r2SCAN + SOC run on RuMo2Se4 [P-1] (remark: The undoped crystal's own electrons and holes change the coefficient by 10 μV/K or more up to 10¹⁸ per cm³ at 600 K and up to 10¹⁹ at 900 K, and the second set's often at heavier doping and lower temperature too. Those values, of which some even have their sign reversed, hang on the gap, and on giving electrons and holes the same relaxation time. r2SCAN usually makes a gap too narrow. HSE06 gives these bands a gap of 0.85 eV) finished: intrinsic Seebeck coefficient at room temperature with DOS scattering = 21 uV/K, intrinsic Seebeck coefficient at 600 K with DOS scattering = 30 uV/K, intrinsic Seebeck coefficient at 900 K with DOS scattering = 11 uV/K
HSE06 fit to orders run on Cu3VO6 [Cmc2_1], transition: Néel finished: T_N^MF (HSE06, energy mapping) = 21 K, Curie-Weiss temperature from HSE06 energy mapping = 15 K, magnon bandwidth from HSE06 energy mapping = 22 meV, magnon velocity from HSE06 energy mapping = 2.1 km/s
DFT-r2SCAN run on Na2SeF6 [P-31m] finished: ΔE_hull = 51 meV per atom, cohesive energy (E_coh) = 3.40 eV/atom, theoretical density = 3.31 g/cm^3
PET-MAD-S 1.6 (machine-learned potential) run on vanadium aluminum carbide MAX phase [P6_3/mmc], uniaxial [11-20] strain of -2% finished: average volume per atom = 11.7 Å^3/atom
DFT-HSE06 run on WC-type zirconium monosulfide, +2% biaxial strain parallel to (10-10) finished: lowest optical phonon frequency at Γ (imaginary shown as negative) = 294.7 cm-1
TASK run on Mg2Cd3Se5 [I-4m2], +1% biaxial strain in the (001) plane, other dimensions held finished: calculated Eg^dir = 2.805 eV
DFT-r2SCAN run on CaIr12B6 [R-3m] finished: Fermi-level density of states g(EF) in the presence of SOC = 0.65 per eV per atom, E_coh with spin-orbit coupling = 6.34 eV/atom
SevenNet-0 (machine-learned potential) run on Lu2ScO2 [I4/mmm], same cell size and shape as Lu2BiO2 finished: elastic tensor component C11 = 96.32 GPa, elastic tensor component C12 = 75.31 GPa, elastic tensor component C13 = 6.98 GPa, elastic tensor component C33 = 20.11 GPa, elastic tensor component C44 = 17.82 GPa, ν_VRH = 0.223
r2SCAN+U run on NiPdF6 [R-3], at a temperature of 300 K finished: a-axis phonon thermal conductivity κph = 11 W/m-K, lattice thermal conductivity along the b axis = 11 W/m-K, lattice thermal conductivity κl in the c direction = 16 W/m-K
DFT-r2SCAN run on Ba3Sn4Ge2 [P3m1] finished: average volume per atom = 33.3 Å^3/atom
DFT-r2SCAN run on Pt2IrO6 [P4_2/mnm] finished: theoretical density = 11.55 g/cm^3, energy above the convex hull of competing phases = 33 meV per atom, cohesive energy (E_coh) = 4.62 eV/atom, density of states at the Fermi energy = 0.15 per eV per atom
DFT-HSE06 run on rutile titania [P4_2/mnm], Br-on-O substitution, 12.5% Br doping (remark: doubtful) finished: calculated largest energy gap near the Fermi level = 1.009 eV [experiment: undoped TiO2 (rutile, P42/mnm): band gap = 3.02 eV (direct)]